| crystal | space group | functional | calculated least direct gap with spin-orbit coupling [eV] |
|---|---|---|---|
| AuO | P2<sub>1</sub>/c | r²SCAN+rVV10 | 0.62 |